Within r2SCAN+rVV10, K₄Y₃SbSe₈ (R-3m) is found to have a unit-cell volume (hexagonal axes, Z = 3) of 1374 Å³ and a volume per atom of 28.63 Å³.